Calculated properties

Formula, Space group, Functional, Cell volume (8 atoms) [Å³]
GaAlNP, P-4m2, vdW-DF3-opt1, 122.0